Mn(BF4)F [Pnma] by r²SCAN+U -> volume of the conventional unit cell (28 atoms) 365.4 Å³, volume per atom 13.05 Å³